Calculated properties

Within HSE06+BSE, nitrogen in P-1, no. 2 (-0.75% [010] uniaxial strain) is found to have an E_b (lowest direct exciton) of 5.914 eV, an optical gap (lowest bright exciton) of 7.550 eV and a real part of the complex refractive index at 589 nm with excitonic effects of 1.414. Experiment gives unstrained N2 (solid) a refractive index of 1.22 (at 488 nm, 60 K). silica in Ibam, no. 72 (uniaxial strain ∥ [100]: -3.6%, transverse dimensions constant) was studied in HSE06+BSE, where its E_b (lowest direct exciton) equals 1.099 eV and its real part of the complex refractive index at 589 nm with excitonic effects equals 1.610. Measurements on unstrained SiO2 (quartz, P3121) find a refractive index of 1.553 (at 589.3 nm, 293 K). Measurements on unstrained SiO2 (α-quartz, P3121) find an exciton binding energy of 0.6 eV (single crystal, approximate, absorption edge minus first exciton peak). Within HSE06+BSE, C4H5F3O3 in P-1 (at 6 GPa) is found to have an E_b (lowest direct exciton) of 3.597 eV, an optical gap (lowest bright exciton) of 5.513 eV and a real part of the complex refractive index at 589 nm with excitonic effects of 1.646. Within HSE06+BSE, CdI2-type silicon disulfide (pressure: 3 GPa) is found to have an E_b (lowest direct exciton) of 0.239 eV and a real part of the complex refractive index at 589 nm with excitonic effects of 2.895.